Task: estimate the HSE06 result for Mn4CoPt in P21/m (remark: doubtful).
Answer: cell volume 186.0 Å³ and number of formula units Z 2

Q: What does r2SCAN+rVV10 give for Ru2CaSi2 in I4/mmm?
A: The cell volume is 167.1 Å³, the number of atoms in the cell is 10 and the volume per atom is 16.71 Å³.

Task: estimate the r²SCAN result for Bi2S3O11 in Cc.
Answer: cell volume (Z = 4) 956.2 Å³

Q: What does PET-OMAD-S (machine-learned potential) give for Al3BN4 in Pm?
A: The cell volume is 74.25 Å³, the number of atoms in the cell is 8 and the volume per atom is 9.281 Å³.

Q: What does r2SCAN+rVV10 give for CuNiY2C in P4/mmm?
A: The cell volume (Z = 1) is 87.65 Å³.

Task: estimate the SCAN result for MoZr4N4 in I4/m.
Answer: cell volume 228.5 Å³ and number of atoms in the cell 18

Q: What does PBE give for Zr2HfN3 in Immm?
A: The cell volume (Z = 2) is 144.3 Å³.

Task: estimate the r²SCAN result for Hf6YbO10N2 in P1.
Answer: cell volume 231.8 Å³, number of formula units Z 1 and volume per atom 12.20 Å³

Task: estimate the r²SCAN result for Lu2Se in P63/mmc.
Answer: cell volume 153.5 Å³ and number of atoms in the cell 6

Task: estimate the r2SCAN+D3(BJ) result for Hf3Se3S2Te in P1.
Answer: cell volume (9 atoms) 230.8 Å³ and volume per atom 25.64 Å³

Q: What does HSE06+D3 give for FeB-type ZrSi?
A: The cell volume is 133.9 Å³, the number of atoms in the cell is 8 and the volume per atom is 16.74 Å³.

Task: estimate the PET-OMat-S (machine-learned potential) result for Mg3SSeTe in Imm2.
Answer: cell volume 334.3 Å³, number of formula units Z 2 and volume per atom 27.86 Å³